{"compound": "LaN(100) [Fm-3m] on top of Ga₂AsP(100) [P-4m2] [zincblende (110)]", "method": "r2SCAN+rVV10 with HSE06 band edges", "valence offset (film less substrate) [eV]": -0.48, "conduction offset (film less substrate) [eV]": -1.59}
{"compound": "rutile cobaltous fluoride", "system": "(110) slab, F-terminated, with Co₂F₂ beneath, from the bulk band edges", "method": "HSE06", "surface electron affinity [eV]": 3.07}
{"compound": "V₂Ca₄O₉", "space_group": "P-3c1", "method": "HSE06", "electronic permittivity": 4.07, "refractive index": 2.02, "birefringence": 0.012, "reflectance below the gap": 0.114, "electronic polarisability [Å³ per formula unit]": 22.6}
{"compound": "Ir₇Ni", "space_group": "Fm-3m", "method": "SCAN", "theoretical band gap [eV]": 0.00}
{"compound": "GaIrFe₁₄", "space_group": "Cmmm", "method": "r²SCAN", "field gradient Vzz (Ga) [×10²¹ V/m²]": 2.12, "field gradient's asymmetry (Ga)": 0.42, "quadrupole coupling size (Ga) [MHz]": 8.77, "highest NQR line (Ga) [MHz]": 4.51}
{"compound": "IrBa₂O₃", "space_group": "Immm", "method": "r²SCAN", "volume [Å³ per atom]": 17.4}
{"compound": "SeF", "space_group": "P1", "method": "r2SCAN+rVV10", "energy above hull [meV/atom]": 52, "cohesive energy [eV/atom]": 2.89, "density [g/cm³]": 3.84}
{"compound": "Mg4SeTe3", "space_group": "I-42m", "system": "-0.8% biaxial strain in the (001) plane", "method": "GW (G0W0 from PBE)", "theoretical band gap [eV]": 3.54}
{"compound": "Zn₁₁PtHf", "space_group": "C2/m", "method": "r²SCAN", "energy of formation [eV per atom]": -0.21}
{"compound": "HgSH", "space_group": "P21/c", "method": "r2SCAN+rVV10", "nearest neighbours (H–S) [Å]": 1.35, "nearest neighbours (Hg–S) [Å]": 2.46}
{"compound": "Na₄Si₂S₅", "space_group": "P-1", "method": "r²SCAN", "energy above hull [meV/atom]": 0.0, "cohesive energy [eV/atom]": 3.78, "density [g/cm³]": 2.18}
{"compound": "BiLa₃Na₄S₈", "space_group": "R-3m", "method": "r2SCAN+rVV10 shifted to the HSE06 gap", "onset of direct absorption at 1 per μm [eV]": 3.61, "theoretical onset above band gap [eV]": 0.44, "onset of direct absorption at 10 per μm [eV]": 3.77, "direct absorption at 589 nm [per μm]": 0.00, "efficiency of an ideal solar cell 0.5 μm thick by direct absorption [%]": 0.7}